Calculated properties

Q: What does PBEsol give for LiSbO2 (space group C2/c)?
A: The unit cell volume (Z = 4) is 244.8 Å³ and the volume per atom is 15.30 Å³.

Task: estimate the PET-MAD-S 1.6 (machine-learned potential) result for LiAg3Pb4Te4F4 (space group I-42m).
Answer: volume of the conventional unit cell (32 atoms) 724.3 Å³ and volume per atom 22.64 Å³

Task: estimate the r2SCAN result for InAl4P5 (space group Imm2).
Answer: conventional cell volume 429.4 Å³, number of formula units Z 2 and volume per atom 21.47 Å³

Task: estimate the r2SCAN+rVV10 result for CsCdAsS3 (space group P21/c).
Answer: volume of the unit cell 704.9 Å³ and number of atoms in the cell 24

Task: estimate the r2SCAN+U result for NiMn4O8 (space group C2/m).
Answer: unit cell volume (Z = 2) 291.5 Å³

Q: What does PBE give for SrCaNb2O6 (space group P4/mmm)?
A: The unit cell volume is 132.4 Å³ and the number of atoms in the cell is 10.

Q: What does PBE give for SnSi5Ge3C3 (space group Cm)?
A: The conventional cell volume is 397.1 Å³ and the number of formula units Z is 2.

Q: What does PBE give for SnSi7 (space group Pm)?
A: The unit cell volume is 352.9 Å³ and the number of atoms in the cell is 16.

Q: What does r2SCAN give for MnPt5Ge (space group P4/mmm)?
A: The unit-cell volume (7 atoms) is 110.0 Å³.

Task: estimate the r2SCAN+rVV10 result for Hg4(HF)(OH)4F4 (space group P21).
Answer: volume of the unit cell (Z = 2) 436.7 Å³

Task: estimate the r2SCAN result for VS4I (space group P-1).
Answer: unit cell volume 331.8 Å³ and number of atoms in the cell 12

Q: What does PET-MAD-S 1.6 (machine-learned potential) give for GaInAsSb (space group P3m1)?
A: The unit-cell volume (12 atoms) is 344.3 Å³.

Task: estimate the r2SCAN+rVV10 result for KFe2TcS4 (space group Cm).
Answer: unit cell volume 388.6 Å³ and number of formula units Z 2

Task: estimate the PET-OMat-S (machine-learned potential) result for CoBiO3 (space group Pm-3m).
Answer: unit cell volume (5 atoms) 55.07 Å³

Task: estimate the r2SCANh result for CsKGeCl6 (space group F-43m).
Answer: unit-cell volume (36 atoms) 1021 Å³ and volume per atom 28.36 Å³

Task: estimate the r2SCAN+rVV10 result for Na2Si2Se5 (space group Cmcm).
Answer: volume of the unit cell (Z = 8) 1893 Å³

Q: What does SevenNet-l3i5 (machine-learned potential) give for LiHg3O2 (space group R-3m)?
A: The conventional cell volume (hexagonal axes) is 359.2 Å³ and the number of atoms in the cell is 18.

Task: estimate the PBE result for Sc3HgN (space group Pm-3m).
Answer: unit cell volume (5 atoms) 87.85 Å³ and volume per atom 17.57 Å³

Q: What does r2SCAN+rVV10+SOC give for Cd3ZnTe4 (space group Amm2)?
A: The cell volume V is 526.5 Å³, the number of formula units Z is 2 and the volume per atom is 32.90 Å³.

Q: What does HSEsol give for HfW2Si6 (space group C222)?
A: The unit cell volume (Z = 2) is 249.8 Å³.

Q: What does r2SCAN+U give for Ag2Cu2F7 (space group C2/m)?
A: The volume of the unit cell is 565.0 Å³ and the number of formula units Z is 4.

Task: estimate the r2SCAN result for CoMnSe2 (space group P-4m2).
Answer: unit cell volume 92.24 Å³ and number of atoms in the cell 4

Task: estimate the r2SCAN result for SrZnBiSb (space group I4/mmm).
Answer: unit cell volume (Z = 4) 465.3 Å³ and volume per atom 29.08 Å³

Q: What does PBEsol give for Ta2MoCo9 (space group R3m)?
A: The unit cell volume (hexagonal axes, 36 atoms) is 409.0 Å³ and the volume per atom is 11.36 Å³.